r2SCAN+rVV10 run on BaSr2Te3 (space group Immm) (remark: without LO-TO splitting) finished: highest phonon wavenumber at q = 0 (without LO–TO splitting) = 128 cm⁻¹
rVV10 run on trigonal SnAl2ZnO6 (space group No. 164) (remark: without LO-TO splitting) finished: highest phonon wavenumber at q = 0 (without LO–TO splitting) = 840 cm⁻¹